Simulation summary

[r2SCAN+rVV10] AuSbS3 (C2/m, No. 12): magnetic moment = 0.00 μB/formula unit
[r2SCAN] Cu2HgSnTe4 (I-42m): magnetic moment = 0.00 μB/formula unit
[LDA] IrCo2Cu2Al (Imm2, No. 44) (remark: another spin order may be lower): magnetic moment = 2.47 μB/formula unit
[HSEsol] Hf3VCo4 (P4/mmm, No. 123) (remark: another spin order may be lower): magnetic moment = 5.18 μB/formula unit